Calculated properties

1. Hf2NiAu in P4mm: GGA-PBEsol elastic stiffness constant C13 128.3 GPa, elastic stiffness constant C33 216.5 GPa, elastic stiffness constant C44 78.67 GPa, intraband plasma frequency ωp (isotropic average) 4.147 eV, free-carrier plasma energy in the ab plane 4.242 eV, bare c-axis plasma frequency ωp,c 3.950 eV
2. Mo1 Se6 V1 W1 in P3m1, on the lattice of NbWMoSe6: rVV10 elastic stiffness constant C13 13.15 GPa, elastic stiffness constant C33 41.80 GPa, elastic stiffness constant C44 12.53 GPa, highest spin moment of any atom 0.941 Bohr magnetons, Poisson's ratio (Voigt–Reuss–Hill average) 0.239
3. Mo1 Ta2 W1 in P4mm: GGA-PBEsol elastic stiffness constant C13 175.7 GPa, elastic stiffness constant C33 380.6 GPa, elastic stiffness constant C44 102.7 GPa, intraband plasma frequency ωp (isotropic average) 7.577 eV, free-carrier plasma energy in the ab plane 7.700 eV, bare c-axis plasma frequency ωp,c 7.324 eV
4. Ba1 Rh2 Sb1 in R-3m: GGA-PBEsol elastic stiffness constant C13 30.76 GPa, elastic stiffness constant C33 90.53 GPa, elastic stiffness constant C44 11.80 GPa, intraband plasma frequency ωp (isotropic average) 3.596 eV, free-carrier plasma energy in the ab plane 4.221 eV, bare c-axis plasma frequency ωp,c 1.781 eV
5. hexagonal niobium diboride: DFT-LDA elastic stiffness constant C13 202.2 GPa, elastic stiffness constant C33 488.3 GPa, elastic stiffness constant C44 244.2 GPa, Poisson's ratio (Voigt–Reuss–Hill average) 0.207, polycrystalline longitudinal sound velocity 9.363 km/s, polycrystalline transverse sound velocity 5.694 km/s
6. MgZn2In2O6 in R3m: GGA-PBEsol elastic stiffness constant C13 89.26 GPa, elastic stiffness constant C33 190.8 GPa, elastic stiffness constant C44 47.38 GPa, Poisson's ratio (Voigt–Reuss–Hill average) 0.350, polycrystalline longitudinal sound velocity 5.920 km/s, polycrystalline transverse sound velocity 2.841 km/s
7. Ga1 N4 Sc2 Y1 in R3m: GGA-PBEsol elastic stiffness constant C13 100.0 GPa, elastic stiffness constant C33 395.5 GPa, elastic stiffness constant C44 93.22 GPa, Poisson's ratio (Voigt–Reuss–Hill average) 0.282, polycrystalline longitudinal sound velocity 7.809 km/s, polycrystalline transverse sound velocity 4.305 km/s
8. Al1 N4 Sc2 Y1 in P3m1: LDA+SOC elastic stiffness constant C13 118.1 GPa, elastic stiffness constant C33 171.5 GPa, elastic stiffness constant C44 102.3 GPa, Poisson's ratio (Voigt–Reuss–Hill average) 0.339, polycrystalline longitudinal sound velocity 7.446 km/s, polycrystalline transverse sound velocity 3.675 km/s